formula	symmetry	method	remark	result
rhombohedral In₆MoO₁₂	R3	r2SCAN	-	cell volume (hexagonal axes) 734.2 Å³; number of atoms in the cell 57; volume per atom 12.88 Å³
YGaSc4Al4N10	C2	r2SCAN	-	cell volume V (Z = 2) 414.1 Å³
zinc-blende beryllium polonide	F4̄3m	r2SCAN	-	unit-cell volume 204.4 Å³; number of atoms in the cell 8
SnF4	I4/mmm	r²SCAN+rVV10	-	cell volume (Z = 2) 126.6 Å³
KCl	Cmcm	r²SCAN+D4	-	cell volume V 305.4 Å³; number of atoms in the cell 8
cubic Mg₃Se₄Zn	Pm3̄m	PBE+D3(BJ)	-	unit-cell volume 156.8 Å³; number of formula units Z 1; volume per atom 19.60 Å³
MoMnCrO6	P312	MACE-MPA-0 (machine-learned potential)	not the ground state	unit cell volume 95.53 Å³; number of formula units Z 1; volume per atom 10.61 Å³
cubic Cu₃HSi	Pm3̄m	PBEsol	-	unit cell volume (5 atoms) 50.05 Å³; volume per atom 10.01 Å³
rhombohedral MoO₅Sb	R3̄m	r²SCAN+rVV10	-	unit cell volume (hexagonal axes, Z = 6) 628.3 Å³; volume per atom 14.96 Å³
orthorhombic Hf₃Se₄	Cmmm	r2SCAN	-	cell volume V 303.0 Å³; number of formula units Z 2
Tl2W2O7	P21/c	r²SCAN+U+rVV10	-	unit-cell volume (22 atoms) 329.3 Å³; volume per atom 14.97 Å³
orthorhombic ordered Sn₀.₂₅Ge₀.₂₅Si₀.₅O₂	Immm	MS2	-	unit cell volume 221.2 Å³; number of atoms in the cell 24; volume per atom 9.217 Å³